Calculated properties

r2SCAN run on MgAu3Zn4 (Immm) finished: states at Fermi level with spin-orbit coupling = 0.23 per eV per atom
r2SCAN run on Ni3Pt (C2/m) finished: states at Fermi level with spin-orbit coupling = 0.78 per eV per atom, cohesive energy with spin-orbit coupling = 4.77 eV/atom